Computed values

We ran r2SCAN+SOC on electrons in SrSnSiS4 (P21/m) and found that its S at carrier concentration 1e+18 cm⁻³ and T = 600 K is -647 μV K⁻¹, its S at carrier concentration 1e+19 cm⁻³ and T = 600 K is -448 μV K⁻¹, its S at carrier concentration 1e+20 cm⁻³ and T = 600 K is -250 μV K⁻¹ and its S at carrier concentration 1e+21 cm⁻³ and T = 600 K is -60 μV K⁻¹.
When Sc4AuCBi (Cmcm, No. 63) is calculated with DFT (r2SCAN), the density of states at the Fermi level is 0.49 per eV per atom.
We ran DFT (PBEsol) on In4NP2As (Pmm2) and found that its bulk elastic modulus is 74 GPa.
When the 99Ru Mössbauer parameters of SrVRuAs2 (I-4m2, No. 119) is calculated with DFT (r2SCAN), the isomer shift at Ru nuclei with respect to a metallic Ru absorber is -0.45 mm/s, the quadrupole coupling eQV_zz at the Ru site is 0.31 mm/s, the Vzz(Ru) is 4.00 ×10²¹ V/m² and the Ru quadrupolar asymmetry parameter ηQ is 0.34.
When SrIn2Cl4 (C2/m, No. 12) is calculated with r2SCAN+rVV10, the electron effective mass me* at 12° from c is 0.47 mₑ, the electron effective mass along b is 0.57 mₑ and the conduction-band effective mass 12° off the bc-plane normal is 1.2 mₑ.
We ran r2SCAN+U on Tl2PbUBr8 (P-1, No. 2) and found that its mean Bader charge on thallium atoms is 0.71 e, its mean Bader charge on lead atoms is 1.23 e, its mean Bader charge on uranium atoms is 2.25 e and its mean Bader charge on bromine atoms is -0.61 e.
When CoSi2(111) deposited on ScAlN2(110) [wurtzite (10-10)] is calculated with r2SCAN+rVV10 (remark: this method failed a lab check: work of separation), the W_sep is 1.92 J/m².
When BiInIrO6 (P-31c, No. 163) is calculated with DFT (r2SCAN), the magnetic moment per atom is 0.0 μ_B/atom.
We ran hybrid DFT (HSE06) on Bi in place of Si at the interface of Ti5Si3(0001) on Si(111) (1.95×10¹⁴ per cm²) (remark: a nearly equal site gives another shift; this method puts another site lower; an idealized interface; the same calculation in r2SCAN failed its lab check) and found that its Schottky barrier height change for electrons relative to the clean interface is -0.27 eV.
When Am2GeMoO8 (I-4, No. 82) is calculated with r2SCAN shifted to the HSE06 gap, the theoretical E_onset − Eg is 0.16 eV, the energy at which direct absorption first reaches 10 per micrometre is 2.85 eV, the direct-transition absorption coefficient α(589 nm) is 0.00 per μm and the photovoltaic efficiency limit of a 0.5 μm film from direct optical transitions is 11.1 %.
We ran DFT (PBEsol) on PtCu3 (Pmm2, No. 25) (-1% uniaxial strain along [010]) (remark: doubtful) and found that its refractive index n (λ = 193 nm) is 1.254.
When NaGaTeS (I212121, No. 24) is calculated with hybrid DFT (HSE06), the theoretical band gap is 3.0 eV.
We ran r2SCAN+U on Ni2P3O10 (P21/m, No. 11) and found that its effective mass of electrons is 7.30 mₑ.
We ran DFT (r2SCAN) on CaAlAsO (P63mc, No. 186) and found that its energy separation ΔE to the next valence band is 0.00 eV.
We ran DFT (r2SCAN) on NbIrCo (P63/mmc, No. 194) and found that its bulk elastic modulus is 284 GPa.
When the (010) face of Sc5ZrN6 (C2/m, No. 12) (9.5 Å film) is calculated with DFT (r2SCAN), the vacuum work function is 2.3 eV.
We ran MACE-MPA-0 (machine-learned potential) on Ag2P2O7 (C2/m, No. 12) (+2.25% shear strain between [001] and [010]) and found that its wavenumber of the lowest-lying optical phonon at the Brillouin zone centre (negative if imaginary) is 16.79 cm⁻¹.
When C15H13AgN8O3 (P-1, No. 2) is calculated with r2SCAN+rVV10, the shortest C–H distance is 1.08 Å, the shortest C–N distance is 1.15 Å, the shortest O–N distance is 1.25 Å, the first-neighbor distance r(N–N) is 1.30 Å and the shortest Ag–N distance is 2.22 Å.
We ran DFT (r2SCAN) on Sc2Pt4GaAl (Amm2, No. 38) and found that its Al quadrupolar coupling magnitude is 3.99 MHz and its highest pure quadrupole resonance frequency of aluminum is 1.11 MHz.
When La2Pt3ZnGe4 (P-4m2, No. 115) is calculated with DFT (r2SCAN), the mean imaginary part of the interband dielectric function from 800 to 2500 nm is 25.
When Sc4FeCo (P4/mmm, No. 123) is calculated with DFT (r2SCAN), the real part of the relative permittivity at 633 nm is -3.0 and the ε2 at 633 nm is 16.
We ran r2SCAN+U+rVV10 on CrF4 (C2/c, No. 15) (at 300 K) and found that its lattice thermal conductivity is 2.2 W m-1 K-1, its isotopically pure lattice thermal conductivity is 2.2 W m-1 K-1, its lattice thermal conductivity κL for 100 nm grains is 2.0 W m-1 K-1, its lattice contribution to the thermal diffusivity is 0.79 mm²/s, its volumetric heat capacity at constant volume is 2.77 MJ/(m³ K) and its Cv-weighted anharmonic phonon linewidth as % of frequency is 2.8.
We ran DFT (r2SCAN) on AgPtF6 (C2/m, No. 12) and found that its hole band mass in a direction inclined at 16° to [100] is 2.2 mₑ, its b-axis hole mass mh,b is 6.1 mₑ and its hole mass 16° off the ab-plane normal is 9.6 mₑ.
We ran r2SCAN+rVV10 shifted to the HSE06 gap on K3La2ErSe6 (C2/m, No. 12) and found that its refractive index n for 589 nm light polarised normal to (001) is 2.28, its refractive index along the b axis at 589 nm is 2.45 and its a-axis refractive index at 589 nm is 2.45.
We ran r2SCAN+rVV10 on VWSe2S2 (P-6m2, No. 187) (remark: without LO-TO splitting) and found that its highest Γ-point phonon frequency is 427 cm⁻¹.
When BaSr3O4 (Pm-3m) (at 6 GPa) is calculated with rigid-ion Morse (force field), the average volume per atom is 17 Å3/atom.
We ran DFT (r2SCAN) on In8Sb2AsP3 (Pm) and found that its θD^el is 231.9 K.
When Cu6Zn8Si (R-3, No. 148) is calculated with DFT (r2SCAN), the Fermi-level DOS projected onto Cu 3d orbitals (per eV per Cu atom) is 0.065, the Fermi-level DOS projected onto Zn 3d orbitals (per eV per Zn atom) is 0.006 and the Fermi-level DOS projected onto Si 3p orbitals (per eV per Si atom) is 0.36.
We ran DFT (r2SCAN) on Ba12Pt2Ag5 (C2/m, No. 12) and found that its average Bader volume of Ba is 40.5 Å³, its average Bader volume of Pt is 43.6 Å³ and its average Bader volume of Ag is 57.9 Å³.
We ran r2SCAN+rVV10 on Tl2LaPuSe4 (P2/m, No. 10) and found that its electron density-of-states effective mass is 20 mₑ, its effective density of states in the conduction band at 300 K is 2.3e+21 cm^-3, its energy difference from the first conduction band to the next with the same spin is 0.00 eV, its effective mass of a hole (m*h) is 24 mₑ, its density of states effective mass of holes is 11 mₑ and its effective density of states at the valence band edge at 300 K is 9e+20 cm^-3.
We ran r2SCAN+rVV10 on C14H9Cu2N5S2 (P21, No. 4) and found that its hole band mass in a direction inclined at 2° to [100] is 0.93 mₑ, its hole mass 2° off the ab-plane normal is 10 mₑ and its b-axis hole mass mh,b is 13 mₑ.
We ran DFT (r2SCAN) on the (10-11) surface of LiSr3RuO6 (R-3c) (ending in half a plane of LiSr over O, from the bulk band edges) and found that its surface electron affinity is 2.7 eV.